compound, symmetry, theory, result
LaAgBi2, P4/nmm, r²SCAN, logarithmic average phonon frequency ω_log in r2SCAN 7.9 meV; London magnetic penetration depth of the defect-free crystal from r2SCAN 54 nm; clean-limit coherence length (r2SCAN) 3250 nm; electron–phonon coupling constant times mean square phonon energy 39 meV²
NaPt3O4, Pm-3n, r²SCAN, logarithmic average phonon frequency ω_log in r2SCAN 14.7 meV; electron–phonon coupling constant times mean square phonon energy in r2SCAN 45 meV²
Li3Tl, Fm-3m, r²SCAN, logarithmic average phonon frequency ω_log in r2SCAN 9.6 meV; London magnetic penetration depth of the defect-free crystal from r2SCAN 37 nm; clean-limit coherence length (r2SCAN) 491 nm; relative width of the superconducting gap distribution on the Fermi surface (r2SCAN functional) 23 %; electron–phonon coupling constant times mean square phonon energy in r2SCAN 254 meV²; Bc(0 K) 14 mT
La5AcIn2, I4/mmm, r²SCAN, logarithmic average phonon frequency ω_log in r2SCAN 6.0 meV; London magnetic penetration depth of the defect-free crystal from r2SCAN 101 nm; clean-limit coherence length (r2SCAN) 6 nm; relative width of the superconducting gap distribution on the Fermi surface (r2SCAN functional) 18 %; electron–phonon coupling constant times mean square phonon energy in r2SCAN 123 meV²